ReRuAl₂ (P4/nmm, No. 129); r²SCAN; volume of the unit cell (Z = 2): 110.4 Å³